According to PBE+D3(BJ), SnGeBi4Te8 (Cm) has a unit cell volume of 908.9 Å³ and a number of formula units Z of 2. At the PET-OMat-S (machine-learned potential) level, TaSi2 (Fddd) shows a unit cell volume (Z = 8) of 353.3 Å³. According to r²SCAN, MgCdO₂ (#166) has a unit cell volume (hexagonal axes, 12 atoms) of 134.2 Å³. At the r2SCAN+rVV10 level, AcTaO4 (Cmc21) shows a unit cell volume of 337.7 Å³ and a number of atoms in the cell of 24. According to r²SCAN, CaMg₂AsP (#14) has a unit cell volume (20 atoms) of 446.6 Å³ and a volume per atom of 22.33 Å³. At the PBEsol level, Ca₂Al₃GaTe₈ (#5) (remark: doubtful: it relaxed to a cell whose proportions differ from the given one's by over 8%) shows a unit cell volume of 894.8 Å³ and a number of formula units Z of 2. According to r²SCAN, ThTaN₃ (#160) has a unit cell volume (hexagonal axes, Z = 3) of 205.3 Å³. At the PBEsol level, CuAgCdSnSe₂Te₂ (#1) shows a unit cell volume of 224.8 Å³, a number of formula units Z of 1 and a volume per atom of 28.10 Å³. At the PET-MAD-S 1.6 (machine-learned potential) level, K3LuBrCl5 (P1) shows a unit cell volume (Z = 1) of 326.4 Å³ and a volume per atom of 32.64 Å³. At the PBE level, Pb2ZrTiO6 (P4mm) shows a unit cell volume of 142.6 Å³ and a number of atoms in the cell of 10. According to r²SCAN, Nb2TaMo (Fm-3m) has a unit cell volume of 276.8 Å³ and a number of atoms in the cell of 16. At the r²SCAN level, TaW₄Co₄ (#139) shows a unit cell volume (18 atoms) of 243.5 Å³. According to PET-OMat-S (machine-learned potential), B2 TiRu (#221) has a unit cell volume of 29.24 Å³ and a number of formula units Z of 1. According to r2SCAN+SOC, L11 PtCu (#166) has a unit cell volume (hexagonal axes) of 81.56 Å³ and a number of formula units Z of 3. According to r²SCAN, Pt₂ZrIn (#225) has a unit cell volume of 289.3 Å³, a number of atoms in the cell of 16 and a volume per atom of 18.08 Å³. At the PBEsol level, AgTi₄ (#139) shows a unit cell volume of 165.7 Å³ and a number of atoms in the cell of 10. At the SevenNet-l3i5 (machine-learned potential) level, L12 Fe₃Ge shows a unit cell volume of 48.95 Å³ and a number of formula units Z of 1. At the AM05 level, Pd₅Ni (#123) shows a unit cell volume (Z = 1) of 83.15 Å³. According to r²SCAN, KLiCa₂F₆ (#26) has a unit cell volume (20 atoms) of 334.4 Å³. At the r2SCAN+rVV10 level, YO (#166) shows a unit cell volume (hexagonal axes, 12 atoms) of 215.0 Å³ and a volume per atom of 17.92 Å³. At the PET-OMat-S (machine-learned potential) level, HfTiS₄ (#7) shows a unit cell volume of 225.3 Å³, a number of formula units Z of 2 and a volume per atom of 18.77 Å³. At the HSE06 level, Bi3SbS6 (P21/m) shows a unit cell volume of 542.2 Å³ and a number of atoms in the cell of 20. At the HSE06+D3 level, CI3F3Si (C2/m) shows a unit cell volume (Z = 4) of 1001 Å³ and a volume per atom of 31.27 Å³. At the r²SCAN level, AgHg2AlS4 (I-42m) shows a unit cell volume (16 atoms) of 376.2 Å³ and a volume per atom of 23.51 Å³.